Computed values

HgIn4Sb4S [R3m] by PBEsol -> unit cell volume (hexagonal axes) 988.5 Å³, number of formula units Z 3
Fe3Co2 [P-3m1] by PBEsol -> unit cell volume (5 atoms) 61.16 Å³
Ta4VMn5 [P4/mmm] by r2SCAN -> unit cell volume 141.1 Å³, number of atoms in the cell 10
Hf2CrN3 [P-3m1] by PBE -> unit cell volume 64.07 Å³, number of atoms in the cell 6
tusionite (MnSn(BO3)2) by r2SCAN+U -> unit cell volume (hexagonal axes) 303.9 Å³, number of formula units Z 3
Ca3UO6 [R-3] by r2SCAN+rVV10 -> unit cell volume (hexagonal axes) 904.2 Å³, number of formula units Z 6, volume per atom 15.07 Å³
MgZnSnGeO6 [R3] by MACE-MPA-0 (machine-learned potential) -> unit cell volume (hexagonal axes) 332.3 Å³, number of formula units Z 3
ordered Sn0.6Ge0.4 [R-3m] by GFN1-xTB (tight binding) -> unit cell volume (hexagonal axes, 15 atoms) 281.6 Å³, volume per atom 18.77 Å³